At the HSE06+SOC level, conduction-band electrons in rhombohedral LaYO2 in R-3m shows a Seebeck coefficient at 900 K and a carrier concentration of 1e+18 cm⁻³ of -15 μV K⁻¹, a Seebeck coefficient at 900 K and a carrier concentration of 1e+19 cm⁻³ of -16 μV K⁻¹, a Seebeck coefficient at 900 K and a carrier concentration of 1e+20 cm⁻³ of -26 μV K⁻¹ and a Seebeck coefficient at 900 K and a carrier concentration of 1e+21 cm⁻³ of -72 μV K⁻¹.
At the r2SCAN+SOC level, holes in Ba2Bi2O2Se3 in C2/m (remark: The undoped crystal's own electrons and holes change the coefficient by 10 μV/K or more up to 10¹⁸ per cm³ at 900 K, and the second set's often at heavier doping and lower temperature too. Those values hang on the gap, and on giving electrons and holes the same relaxation time. r2SCAN usually makes a gap too narrow. HSE06 gives these bands a gap of 1.42 eV) shows a Seebeck coefficient at 900 K and a carrier concentration of 1e+18 cm⁻³ of 648 μV K⁻¹, a Seebeck coefficient at 900 K and a carrier concentration of 1e+19 cm⁻³ of 468 μV K⁻¹, a Seebeck coefficient at 900 K and a carrier concentration of 1e+20 cm⁻³ of 275 μV K⁻¹ and a Seebeck coefficient at 900 K and a carrier concentration of 1e+21 cm⁻³ of 105 μV K⁻¹.
At the HSE06+SOC level, conduction-band electrons in rhombohedral Bi2TeI in R-3m shows a Seebeck coefficient at 900 K and a carrier concentration of 1e+18 cm⁻³ of 10 μV K⁻¹ and a Seebeck coefficient at 900 K and a carrier concentration of 1e+21 cm⁻³ of -53 μV K⁻¹.
According to r2SCAN+SOC, holes in triclinic Ba(AsF6)2 in P1 (remark: The holes are so heavy that they may hop rather than move in bands, which the calculation assumes) has a Seebeck coefficient at 900 K and a carrier concentration of 1e+18 cm⁻³ of 901 μV K⁻¹, a Seebeck coefficient at 900 K and a carrier concentration of 1e+19 cm⁻³ of 703 μV K⁻¹, a Seebeck coefficient at 900 K and a carrier concentration of 1e+20 cm⁻³ of 504 μV K⁻¹ and a Seebeck coefficient at 900 K and a carrier concentration of 1e+21 cm⁻³ of 306 μV K⁻¹.